First-principles data

When GdCuO3 [R-3c, rhombohedral] is calculated with r2SCAN+U, the unit cell volume (hexagonal axes) is 326.4 Å³, the number of formula units Z is 6 and the volume per atom is 10.88 Å³. We ran PET-OMAD-S (machine-learned potential) on InGaSb2 [P3m1, trigonal] and found that its unit cell volume is 126.2 Å³, its number of atoms in the cell is 4 and its volume per atom is 31.54 Å³. We ran WC on In2B2P3As [Pmm2, orthorhombic] and found that its cell volume is 147.5 Å³ and its number of atoms in the cell is 8. We ran HSE06 on Na2PdTe2 [Cmc21, orthorhombic] and found that its volume of the unit cell (Z = 4) is 551.4 Å³. When CdSO4 [I-42m] is calculated with r²SCAN, the volume of the unit cell is 142.9 Å³ and the number of formula units Z is 2. When cotunnite-type ZrO2 [Pnma, orthorhombic] is calculated with HSE06, the volume of the unit cell is 120.0 Å³ and the number of atoms in the cell is 12. We ran r²SCAN on YScCu2As4 [P4mm, tetragonal] and found that its volume of the unit cell (8 atoms) is 142.5 Å³. When CaPd2SiAs [I4mm] is calculated with r2SCAN+rVV10, the volume of the unit cell is 178.3 Å³ and the number of formula units Z is 2. We ran PBEsol on HfTiNbN3 [Cmmm, orthorhombic] and found that its unit cell volume is 250.8 Å³, its number of formula units Z is 4 and its volume per atom is 10.45 Å³. We ran r²SCAN on Cu4BeZn3 [P4/mmm, tetragonal] and found that its cell volume V (8 atoms) is 93.68 Å³. When Ti2MnNi2CoAl2 [P-4m2] is calculated with PBEsol, the cell volume is 97.50 Å³ and the number of formula units Z is 1. When Ge2SnTeS3 [Cm, monoclinic] is calculated with HSE06, the unit cell volume is 365.1 Å³ and the number of atoms in the cell is 14. When Be(H2PO2)2 [P41212, tetragonal] is calculated with r2SCAN+rVV10, the cell volume V is 475.2 Å³ and the number of atoms in the cell is 44. When Cs2AgBiIBr5 [I4mm, tetragonal] is calculated with PBEsol, the unit-cell volume (Z = 2) is 724.9 Å³ and the volume per atom is 36.24 Å³. When RhZr7O16 [P1, triclinic] is calculated with r²SCAN, the conventional cell volume (24 atoms) is 273.8 Å³. When Cd3HgSe3S [Amm2, orthorhombic] is calculated with PBEsol, the volume of the conventional unit cell is 440.6 Å³, the number of formula units Z is 2 and the volume per atom is 27.54 Å³.